crystal; space group; theory; result
tetragonal BaSrAu2S2F2; P4mm; PET-MAD-S 1.6 (machine-learned potential); "cell volume V 160.5 Å³; number of formula units Z 1"
tetragonal Ti4CoPd; P4/mmm; DFT (PBEsol); unit cell volume (6 atoms) 87.98 Å³
Y5CSe4; I4/mmm; r2SCAN meta-GGA; "unit-cell volume 453.6 Å³; number of formula units Z 2; volume per atom 22.68 Å³"
monoclinic SnSi7C8; Cm; DFT (PBEsol); "cell volume V 350.5 Å³; number of formula units Z 2"
rhombohedral MgSn3S2Se2; R-3m; DFT (PBEsol); unit cell volume (hexagonal axes, Z = 3) 566.4 Å³
monoclinic Li2Sb2SeS3; Pm; PET-OMat-S (machine-learned potential); "cell volume (8 atoms) 180.9 Å³; volume per atom 22.62 Å³"
TaWCN; Pmm2; rev-vdW-DF2; cell volume (4 atoms) 42.46 Å³
tetragonal Y2MnCu4As3; P-4m2; SevenNet-l3i5 (machine-learned potential); "cell volume V (10 atoms) 171.1 Å³; volume per atom 17.11 Å³"
trigonal Rh2Ga2Sn; P-3m1; DFT (PBEsol); unit cell volume (Z = 1) 84.07 Å³
monoclinic AgI4Br5; C2; r²SCAN+rVV10; "volume of the unit cell 676.4 Å³; number of formula units Z 2"
monoclinic YNbO4; P2/c; r2SCAN meta-GGA; volume of the unit cell (Z = 2) 146.6 Å³
tetragonal perovskite SnTiO3; P4mm; MACE-MPA-0+D3(BJ) (machine-learned potential); "conventional cell volume 70.34 Å³; number of formula units Z 1"